DFT results

Formula; Symmetry; System; measured; Functional; Remark; Result
Ca2SnSe3; P-3m1; (0001) surface, ending in half a plane of Sn over Se; -; r2SCAN+rVV10; -; surface energy 0.38 J/m2
C6H18Cl4N2Pd; P-1, #2; -; -; r2SCAN+rVV10; -; "energy above hull 46 meV/atom; cohesive energy 3.87 eV/atom; density 1.98 g/cm³"
amorphous HfO2-TiO2 (molar ratio 76:24); -; -; -; r2SCAN+rVV10; a learned potential made the glass; "density 8.225 g/cm³; Young's modulus 143.642 GPa; mean coordination of the cations 6.296; mean bond length 2.075 Å; formation energy -3.632 eV/atom"
Sr4PdO6; R-3c, #167; electron carriers; -; r2SCAN with spin–orbit coupling; -; "highest power factor over relaxation time (300 K) 19 ×10¹⁰ W/(m K² s); highest power factor over relaxation time (600 K) 26 ×10¹⁰ W/(m K² s); highest power factor over relaxation time (900 K) 26 ×10¹⁰ W/(m K² s)"
4H-Ge; P63/mmc, #194; -; "Ge (Fd-3m): linear thermal expansion coefficient = 6.1 10⁻⁶/K (273 to 373 K); Ge (diamond, Fd-3m): linear thermal expansion coefficient = 5.8 10⁻⁶/K"; r2SCAN meta-GGA; -; "thermal expansion at 300 K (a) 6.5 ppm/K; thermal expansion at 300 K (b) 6.5 ppm/K; thermal expansion at 300 K (c) 6.6 ppm/K"
Ni2In3SnO8; C2/m, #12; -; -; r2SCAN meta-GGA; -; magnetic moment 0.26 μB/atom
ordered SiSe1.5S0.5; Cm, #8; Al dopant on a Si site; -; DD-RSH-CAM; further charges may be stable; "transition level above valence band (0/-1) 0.96 eV; transition level below conduction band (0/-1) 2.71 eV"
La2CuAl3; P63/mmc, #194; -; -; r2SCAN meta-GGA; -; "field gradient Vzz (La) 16.7 ×10²¹ V/m²; field gradient's asymmetry (La) 0.00; quadrupole coupling size (La) 83.2 MHz; highest NQR line (La) 17.8 MHz; field gradient Vzz (Cu) 0.39 ×10²¹ V/m²; field gradient's asymmetry (Cu) 0.00"
tetragonal PrOBr(001)/tetragonal BiOBr(001) junction; -; -; -; r2SCAN+rVV10 with HSE06 band edges; 4f levels left out; "valence offset (film less substrate) 0.474 eV; conduction offset (film less substrate) 3.06 eV"
CaLaO(BO3); Pnma, #62; for T = 300 K; -; r2SCAN meta-GGA; -; frequency below which heat is carried in 100 nm grains (50%) 67 cm-1
Ca3Zn2Ge4; C2/m, #12; -; -; r2SCAN meta-GGA; -; "shear modulus 40.6 GPa; Young's modulus 99.2 GPa; Poisson ratio 0.22; density 4.72 g/cm³; hydrostatic bulk modulus 58.9 GPa; universal anisotropy index 0.48"
MoGeSi; I4mm, #107; -; -; r2SCAN meta-GGA; -; "density 7.67 g/cm³; energy above competing phases 58 meV/atom; cohesive energy 4.98 eV/atom; states at Fermi level 0.07 per eV per atom"